[HSE06] hexagonal AlInO3 in P63/mmc: computed direct gap Eg^dir = 4.44 eV, bandgap calculated with spin–orbit coupling (SOC) = 4.11 eV, volumetric mass density = 5.83 g/cc, formation energy with respect to competing phases = 36 meV atom⁻¹
[r2SCAN+rVV10] monoclinic Nb2TaS6 in C2/m: imaginary part of the interband dielectric function at 3 eV = 4.0, imaginary part of the interband dielectric function at 5 eV = 8.8
[r2SCAN+rVV10] CrSCl, sheet, two layers, parallel, Cl over Cl (remark: doubtful): CBM depth below vacuum = 5.64 eV
[r2SCAN] CeSi5 in Immm: imaginary part of the interband dielectric function at 0.5 eV = 72, imaginary part of the interband dielectric function at 0.75 eV = 59, imaginary part of the interband dielectric function at 1 eV = 55, imaginary part of the interband dielectric function at 1.25 eV = 40, imaginary part of the interband dielectric function at 1.5 eV = 35, imaginary part of the interband dielectric function at 2 eV = 29
[r2SCAN+U] monoclinic manganese(II) orthophosphate (Mn3(PO4)2) in P21/c, (10-4) surface plane, O-terminated, with O beneath: surface energy = 0.61 J/m2
[HSEsol] Ge4Te3Se in R3m: E_f = -0.08 eV/atom
[r2SCAN+rVV10] K2MgPu2Se6 in C2/m: n-type DOS effective mass = 13 m_e, effective DOS Nc (T = 300 K) = 1.2e+21 per cm³, splitting between the lowest CB and the next like-spin CB = 0.00 eV, energy separation to the opposite-spin conduction band minimum = 1.39 eV, mh = 2.9 m_e, density-of-states mass md* for holes = 2.2 m_e
[r2SCAN+rVV10] triclinic C24H24MnN2O8 in P-1: dNN(H–O) = 0.98 Å, dNN(H–C) = 1.08 Å, dNN(C–O) = 1.26 Å, dNN(N–C) = 1.34 Å, NN C–C separation = 1.38 Å, dNN(Mn–O) = 2.17 Å
[r2SCAN] KGdW2O8 in C2/c: shear modulus G = 44.6 GPa, Young modulus = 116 GPa, Poisson's ratio σ = 0.31, volumetric mass density = 7.14 g/cc, B = 97.9 GPa, universal anisotropy index A^U = 0.60 [experimental value: density = 7.3 g/cm³ (monoclinic)]
[r2SCAN+rVV10] monoclinic potassium hexabromohafnate (K2HfBr6) in P21/c: average K Bader charge = 0.86 e, average Hf Bader charge = 2.33 e, average Br Bader charge = -0.68 e
[HSE06] (110)-oriented tetragonal K2RbH2F surface in I4/mmm, 8.4 Å film: computed Eg^dir = 3.773 eV
[r2SCAN+rVV10] amorphous In19Se81 (remark: a learned potential made the glass): cv (harmonic, 500 K) = 0.287 kJ/(kg K), cv (harmonic, 600 K) = 0.288 kJ/(kg K)